compound  symmetry  theory  vibrational entropy (50 K) [J/(mol K)]  vibrational entropy (100 K) [J/(mol K)]  vibrational entropy (200 K) [J/(mol K)]  vibrational entropy (298 K) [J/(mol K)]  vibrational entropy (600 K) [J/(mol K)]  vibrational entropy (1000 K) [J/(mol K)]
U₂RhC₂ (uranium rhodium carbide)  I4/mmm, tetragonal  DFT-r2SCAN  18.0  53.0  108.0  148.5  229.0  291.0
TiMnPtAl intermetallic  F4̄3m, cubic  DFT-r2SCAN  5.2  23.6  66.4  99.6  165.2  215.2
SrGeSeO₆  P312, trigonal  DFT-r2SCAN  9.9  36.0  96.3  152.1  280.8  387.9
C₈H₈Cl₂CoN₂S₂  C2/c, monoclinic  r2SCAN+rVV10  41  108  218  313  540  761